HfSH2 in R3m | vdW-DF-cx | volume of the unit cell (hexagonal axes, Z = 3): 129.2 Å³ | volume per atom: 10.77 Å³
LaAl3S6 in R3 | PET-MAD-S 1.6 (machine-learned potential) | volume of the unit cell (hexagonal axes): 586.7 Å³ | number of formula units Z: 3
ThPtSi in P6_3/mmc | DFT-r2SCAN | volume of the unit cell (Z = 2): 128.0 Å³
SrSnSSe in P4/mmm | DFT-PBEsol | volume of the unit cell (4 atoms): 106.7 Å³
Cr2AgAu9 in P4/mmm | DFT-r2SCAN | volume of the unit cell (Z = 1): 206.2 Å³ | volume per atom: 17.18 Å³
Pb2HfTiO6 in I4/m | LDA+U | volume of the unit cell: 252.8 Å³ | number of formula units Z: 2
wurtzite ZnSe in P63mc | DFT (LDA) | volume of the unit cell (4 atoms): 88.99 Å³ | volume per atom: 22.25 Å³
Ni2Cu4Al in R3m | DFT-PBEsol | volume of the unit cell (hexagonal axes, Z = 3): 240.5 Å³
La2PtAuAl6 in Cm | DFT-PBEsol | volume of the unit cell (20 atoms): 406.5 Å³
Zr6SnBi in Amm2 | DFT-r2SCAN | volume of the unit cell: 363.0 Å³ | number of formula units Z: 2
TaV2C2 in R-3m | DFT-r2SCAN | volume of the unit cell (hexagonal axes): 166.1 Å³ | number of formula units Z: 3
CuAgZnGeS4 in I-4 | PET-OMAD-S (machine-learned potential) | volume of the unit cell: 311.7 Å³ | number of atoms in the cell: 16 | volume per atom: 19.48 Å³
NbTaMo4 in P3m1 | r2SCAN+SOC | volume of the unit cell (6 atoms): 97.86 Å³
ScSbO4 in P2/c | DFT-r2SCAN | volume of the unit cell (12 atoms): 139.9 Å³
ordered Mg0.4Hg0.4Zn0.2Te in I-4m2 | MACE-MPA-0 (machine-learned potential) | volume of the unit cell (20 atoms): 693.4 Å³
PtTe2 in Pbca | r2SCAN+D4 | volume of the unit cell: 341.4 Å³ | number of formula units Z: 4
AgNi2Al in F-43m | CHGNet 0.3.0 (machine-learned potential) | volume of the unit cell: 209.4 Å³ | number of atoms in the cell: 16 | volume per atom: 13.09 Å³
Sr6Bi3IBr2 in C2/m | DFT-PBEsol | volume of the unit cell (Z = 2): 897.1 Å³
MgMoIr2 in P4/mmm | DFT (LDA) | volume of the unit cell: 57.76 Å³ | number of formula units Z: 1
GaAl2Sb3 in Imm2 | SevenNet-l3i5+D3(BJ) (machine-learned potential) | volume of the unit cell (Z = 2): 345.3 Å³
WSiC2 in P3m1 | DFT-PBEsol | volume of the unit cell: 46.10 Å³ | number of atoms in the cell: 4 | volume per atom: 11.53 Å³
HfTi2Zn2Al2 in C2/m | DFT-r2SCAN | volume of the unit cell: 455.6 Å³ | number of atoms in the cell: 28
Ni2ZrO5 in Pbam | r2SCAN+U | volume of the unit cell: 315.8 Å³ | number of formula units Z: 4
Rb2PtF5 in P4/mmm | PET-MAD-S 1.6 (machine-learned potential) | volume of the unit cell (8 atoms): 156.4 Å³